{"formula": "KLi2AsSe4", "sg": "I-42m, No. 121", "xc": "r²SCAN+rVV10", "E_hull [meV/atom]": 0.0, "cohesive energy [eV atom⁻¹]": 3.16, "calculated density [g/cc]": 3.65}
{"formula": "CsNiRhF6", "sg": "P312", "xc": "r²SCAN+U", "E_hull [meV/atom]": 42, "calculated density [g/cc]": 4.21}
{"formula": "NaPuW2O8", "sg": "I-4, No. 82", "xc": "r2SCAN meta-GGA", "E_hull [meV/atom]": 0.0, "cohesive energy [eV atom⁻¹]": 6.24, "calculated density [g/cc]": 7.93, "spin-orbit-corrected formation energy per atom [eV atom⁻¹]": -2.628}
{"formula": "C6H14N4O2", "sg": "C2/c", "xc": "r²SCAN+rVV10", "E_hull [meV/atom]": 60, "cohesive energy [eV atom⁻¹]": 4.38, "calculated density [g/cc]": 1.46}
{"formula": "CaCuScS3", "sg": "Cmcm, No. 63", "xc": "r2SCAN meta-GGA", "E_hull [meV/atom]": 2, "cohesive energy [eV atom⁻¹]": 4.96, "calculated density [g/cc]": 3.58}
{"formula": "Na2Ni2B12O21", "sg": "C2/c, No. 15", "xc": "r²SCAN+U", "E_hull [meV/atom]": 0.0, "calculated density [g/cc]": 2.88}
{"formula": "Sn2GeF6", "sg": "P-1, No. 2", "xc": "r2SCAN meta-GGA", "E_hull [meV/atom]": 34, "cohesive energy [eV atom⁻¹]": 4.07, "calculated density [g/cc]": 4.41, "spin-orbit-corrected formation energy per atom [eV atom⁻¹]": -2.322}
{"formula": "NiSO4", "sg": "Pmn21", "xc": "r²SCAN+U", "E_hull [meV/atom]": 49, "calculated density [g/cc]": 4.09, "measured": "NiSO4 (orthorhombic, Cmcm): density = 4.01 g/cm³ (298 K)"}